Calculated properties

AgMgCr4Se8 (F-43m) was studied in DFT-r2SCAN, where its silver site moment equals -0.08 μB and its chromium site moment equals 2.93 μB.

Within HSEsol, Ti3N (Cmmm) is found to have an average DOS within approximately ±0.2 eV of the Fermi level of 0.381 states/eV per atom and an avg. Fermi velocity v_F of 4.138 10⁵ m/s.